Computed values

r2SCAN meta-GGA gives AgNiCo$_{4}$S$_{8}$ (F$\bar{4}$3m, cubic) an energy above hull of 29 meV/atom, a cohesive energy of 4.03 eV/atom, a states at Fermi level of 0.35 per eV per atom, an unenhanced Sommerfeld coefficient of 11.3 mJ/(mol K²) and a density of 5.02 g/cm³.